Mo$_{3}$Rh$_{5}$ [Amm2, orthorhombic] / MACE-MPA-0 (machine-learned potential) / volume of the conventional unit cell (Z = 2) 232.1 Å³
Cs$_{4}$CdSb$_{4}$As$_{10}$ [C2, monoclinic] / r2SCAN+rVV10 / volume of the conventional unit cell 1514 Å³ / number of atoms in the cell 38 / volume per atom 39.84 Å³
GaVMoO6 [P42nm] / r2SCAN+U / unit cell volume 185.6 Å³ / number of atoms in the cell 18
Ag$_{4}$MnCoAl$_{2}$S$_{8}$ [C2, monoclinic] / r2SCAN / unit cell volume 672.8 Å³ / number of formula units Z 2
YCo$_{2}$NiGa$_{4}$ [R$\bar{3}$m, rhombohedral] / HSE06 / volume of the conventional unit cell (hexagonal axes) 356.7 Å³ / number of atoms in the cell 24
Ta3B4 [Immm] / PET-OMAD-S (machine-learned potential) / unit cell volume 142.8 Å³ / number of formula units Z 2
Ir$_{4}$CuAl$_{3}$ [P4/mmm, tetragonal] / MACE-MPA-0 (machine-learned potential) / cell volume 108.1 Å³ / number of formula units Z 1 / volume per atom 13.51 Å³
Pd$_{4}$In$_{3}$Sn$_{3}$ [P$\bar{1}$, triclinic] / PET-OMat-S (machine-learned potential) / unit cell volume (20 atoms) 424.0 Å³ / volume per atom 21.20 Å³